Simulation summary

Within r2SCAN meta-GGA, tetragonal GaNi6Zn (P4/mmm) is found to have an energy above the convex hull of 13 meV per atom, a cohesive energy of 4.22 eV/atom, a DOS at the Fermi level of 0.60 per eV per atom, a γ_band of 11.28 mJ/(mol K²) and a ρ_calc of 9.15 g cm⁻³.
Within r2SCAN meta-GGA, cubic InRhZnZr (F-43m) is found to have an energy above the convex hull of 61 meV per atom, a cohesive energy of 4.30 eV/atom, a DOS at the Fermi level of 0.38 per eV per atom, a γ_band of 3.56 mJ/(mol K²) and a ρ_calc of 9.02 g cm⁻³.
Within r2SCAN meta-GGA, monoclinic Al2Au6Pd (C2/m) is found to have an energy above the convex hull of 26 meV per atom, a cohesive energy of 3.83 eV/atom, a DOS at the Fermi level of 0.30 per eV per atom, a γ_band of 6.30 mJ/(mol K²), a ρ_calc of 14.73 g cm⁻³ and a heat of formation with spin-orbit effects included of -0.307 eV/atom.
orthorhombic Al3Ge2Sr3 (Cmcm) was studied in r2SCAN meta-GGA, where its energy above the convex hull equals 59 meV per atom, its cohesive energy equals 3.47 eV/atom, its DOS at the Fermi level equals 0.33 per eV per atom, its γ_band equals 6.16 mJ/(mol K²) and its ρ_calc equals 3.72 g cm⁻³.
Within r2SCAN meta-GGA, tetragonal Ir4NbZn3 (P4/mmm) is found to have an energy above the convex hull of 50 meV per atom, a cohesive energy of 5.35 eV/atom, a DOS at the Fermi level of 0.21 per eV per atom, a γ_band of 3.84 mJ/(mol K²), a ρ_calc of 15.5 g cm⁻³ and a heat of formation with spin-orbit effects included of -0.411 eV/atom.
Within r2SCAN+rVV10, Ba2ScP2 (Ibam) is found to have an energy above the convex hull of 33 meV per atom, a cohesive energy of 4.44 eV/atom, a DOS at the Fermi level of 0.69 per eV per atom, a γ_band of 8.20 mJ/(mol K²) and a ρ_calc of 4.21 g cm⁻³.
tetragonal AgCo2Sc3 (P4/mmm) was studied in r2SCAN meta-GGA, where its energy above the convex hull equals 0.0 meV per atom, its cohesive energy equals 4.38 eV/atom, its DOS at the Fermi level equals 0.41 per eV per atom, its γ_band equals 5.82 mJ/(mol K²) and its ρ_calc equals 5.85 g cm⁻³.
Within r2SCAN meta-GGA, HfTi2NiPd3As4 (Pm) is found to have an energy above the convex hull of 33 meV per atom, a cohesive energy of 4.78 eV/atom, a DOS at the Fermi level of 0.18 per eV per atom, a γ_band of 4.5 mJ/(mol K²), a ρ_calc of 8.69 g cm⁻³ and a heat of formation with spin-orbit effects included of -0.762 eV/atom.
Within r2SCAN meta-GGA, monoclinic Fe3IrP8 (P2/m) is found to have an energy above the convex hull of 62 meV per atom, a cohesive energy of 4.50 eV/atom, a DOS at the Fermi level of 0.14 per eV per atom, a γ_band of 4.0 mJ/(mol K²), a ρ_calc of 6.34 g cm⁻³ and a heat of formation with spin-orbit effects included of -0.476 eV/atom.
Cu3MgFe2O8 (R-3m) was studied in r2SCAN meta-GGA, where its energy above the convex hull equals 4 meV per atom, its cohesive energy equals 4.62 eV/atom, its DOS at the Fermi level equals 0.30 per eV per atom, its γ_band equals 9.9 mJ/(mol K²) and its ρ_calc equals 5.35 g cm⁻³.
Within r2SCAN meta-GGA, Ba8PtAu2In (P2/m) is found to have an energy above the convex hull of 60 meV per atom, a cohesive energy of 3.12 eV/atom, a DOS at the Fermi level of 0.86 per eV per atom, a γ_band of 24.2 mJ/(mol K²), a ρ_calc of 4.98 g cm⁻³ and a heat of formation with spin-orbit effects included of -0.504 eV/atom.
Mn2CuSnGe (Pmma) was studied in r2SCAN meta-GGA, where its energy above the convex hull equals 75 meV per atom, its cohesive energy equals 3.55 eV/atom, its DOS at the Fermi level equals 0.40 per eV per atom, its γ_band equals 4.70 mJ/(mol K²), its ρ_calc equals 7.54 g cm⁻³ and its heat of formation with spin-orbit effects included equals -0.046 eV/atom.